Simulation summary

Within PBE0, Mg on Hf's site next to interstitial Li in monoclinic HfO2 (space group P21/c) is found to have a complex binding energy ((Mg_Hf–Li_i)′ formed from Mg_Hf′′ + Li_i^{•}, energy cost of separating the pair) of 1.25 eV.